{"compound": "LiMnTe2", "space_group": "P3m1, #156", "method": "DFT-r2SCAN", "remark": "the magnetic order is undecided", "magnetic moment [μB per formula unit]": 4.1}
{"compound": "Fe2PdS6", "space_group": "P21/c, #14", "method": "r2SCAN+rVV10", "remark": "the magnetic order is undecided", "magnetic moment [μB per formula unit]": 0.20}
{"compound": "CaEr4Sn4Te11", "space_group": "C2/m, #12", "method": "DFT-r2SCAN", "remark": "4f moments left out", "magnetic moment [μB per formula unit]": 0.00}
{"compound": "Ag18CoN6Se5O18", "space_group": "P3, #143", "method": "DFT-r2SCAN", "magnetic moment [μB per formula unit]": 1.00}
{"compound": "VMo2S4Te2", "space_group": "P3m1, #156", "method": "r2SCAN+D3(BJ)", "remark": "another spin order may be lower", "magnetic moment [μB per formula unit]": 1.09}
{"compound": "MnGe", "space_group": "P4/mmm, #123", "method": "DFT-r2SCAN", "magnetic moment [μB per formula unit]": 0.00}
{"compound": "CuMgInTe3", "space_group": "I-42d", "method": "DFT-HSE06", "magnetic moment [μB per formula unit]": 0.00}
{"compound": "BaSn2AsN", "space_group": "P21/c", "method": "DFT-r2SCAN", "magnetic moment [μB per formula unit]": 0.00}